First-principles data

15R-SiC (pressure: 15 GPa) was studied in GGA-PBEsol (remark: without LO-TO splitting), where its highest-frequency Γ mode without LO–TO splitting equals 985 cm⁻¹. Experiment gives SiC (15R, R3m) at ambient pressure a highest zone-centre phonon of 965 cm⁻¹ (Raman). A Mn interstitial in anatase (TiO<sub>2</sub>) was studied in r²SCAN with HSE06 band edges (remark: further charges may be stable), where its zero-phonon energy for electron capture at a centre of charge +4 equals 2.01 eV, its structural relaxation energy after a defect of charge +4 captures an electron equals 1.16 eV, its average vibrational quantum for electron capture by a centre of charge +4 equals 66 meV, its lower-bound Huang-Rhys factor for capture of an electron by the defect with charge +4 equals 17.5, its classical NMP barrier (e⁻ capture, initial charge state +4) equals 0.16 eV and its peak emission energy E<sub>em</sub> for electron capture at charge +4 (if radiative) equals 0.86 eV.